First-principles data

* LaTcO₄Cl (space group C2/m, monoclinic): r2SCAN formation energy per atom -2.34 eV/atom
* Mn₂MoF₇ (space group C222₁, orthorhombic): r2SCAN+U formation energy per atom -2.87 eV/atom
* non-crystalline germanium-antimony-selenium-sulfur (10 at.% Ge, 28 at.% Sb, 42 at.% Se and 20 at.% S): r2SCAN+rVV10 (remark: a learned potential made the glass) mass density (ρ) 4.51 g/cm3
* K₂CuVS₄ (space group Fddd, orthorhombic): r2SCAN+rVV10 shear modulus 13.5 GPa, elastic modulus 34.6 GPa, Poisson ratio 0.28, calculated density 2.78 g/cm3, bulk modulus under hydrostatic loading 24.4 GPa, universal anisotropy index (5G_V/GR + KV/KR − 6) 1.7
* Ti₅AlSn₂ (space group I4/mcm, tetragonal): r2SCAN ⟨V_Bader⟩(Ti) 13.3 Å3, ⟨V_Bader⟩(Al) 21.0 Å3, ⟨V_Bader⟩(Sn) 28.6 Å3
* CsInCl₃ (space group I4/m, tetragonal): HSE06 formation energy per atom -1.58 eV/atom
* ZrNi in contact with indium phosphide (001): r2SCAN with HSE06 band edges (remark: this method failed its lab check) Schottky barrier to the conduction band 0.40 eV, Schottky barrier to the valence band 0.93 eV
* Sc₂CoZnC (space group P4/mmm, tetragonal): r2SCAN nearest-neighbour bond length d(Co–C) 1.80 angstrom, nearest-neighbour bond length d(Sc–C) 2.29 angstrom, nearest-neighbour bond length d(Sc–Zn) 2.91 angstrom
* Lu₆Co₃₀P₁₉ (space group P6̄, hexagonal): r2SCAN Lu 5d partial density of states at the Fermi level per eV per Lu atom 0.25, Lu 4f partial density of states at the Fermi level per eV per Lu atom 0.003, Co 3d partial density of states at the Fermi level per eV per Co atom 0.42, P 3p partial density of states at the Fermi level per eV per P atom 0.12
* CsZn₂AsH₂ (space group Cmcm, orthorhombic): HSE06 calculated energy band gap 2.71 eV
* I (space group I4/mmm, tetragonal): optB88-vdW (remark: doubtful) mean magnitude of the group velocity on the Fermi surface 11.74 10⁵ m/s
* ZnCm₂TiO₆ (space group P2₁/c, monoclinic): r2SCAN separation of the two highest valence bands in the VBM spin channel 0.00 eV
* LiSr₃MoO₆ (space group C2/c, monoclinic): r2SCAN+U nearest-neighbour bond length d(Mo–O) 1.92 angstrom, nearest-neighbour bond length d(Li–O) 2.22 angstrom, nearest-neighbour bond length d(Sr–O) 2.46 angstrom
* ScZr₂P (space group Cmcm, orthorhombic): r2SCAN shear modulus 55.4 GPa, elastic modulus 141 GPa, Poisson ratio 0.27, calculated density 5.30 g/cm3, bulk modulus under hydrostatic loading 101 GPa, universal anisotropy index (5G_V/GR + KV/KR − 6) 0.47
* Cu₂ZnSi (space group R3̄m, rhombohedral): r2SCAN elastic stiffness constant C11 171 GPa, elastic stiffness constant C12 125 GPa, elastic stiffness constant C13 81.7 GPa, elastic stiffness constant C33 291 GPa, elastic stiffness constant C44 48.4 GPa, elastic stiffness constant C14 1.0 GPa
* orthorhombic Ag₂GeS₃(010) grown on trigonal barium zincate (101̄0): r2SCAN+rVV10 with HSE06 band edges valence band lineup (Ag₂GeS₃ measured from BaZnO₂) 0.440 eV, conduction band lineup (Ag₂GeS₃ measured from BaZnO₂) -1.92 eV